DFT-PBEsol predicts that rhombohedral Sn₂Si₃Ge₅ (space group R3m, no. 160) has a lowest zone-center optical phonon frequency (negative if imaginary) of 36.28 cm^-1.